- tetragonal Zr5VSb2 (space group No. 140): r2SCAN (remark: With all its spins parallel, the crystal lies 8.3 meV per spin above this order in r2SCAN, which is far less than in the model. So its spins don't follow the model, and none of these values can be relied on) mean spins within spheres (V) 1.04 μB
- orthorhombic Sc7Mg2Co2 (space group No. 44): r2SCAN mean spins within spheres (Co) 0.89 μB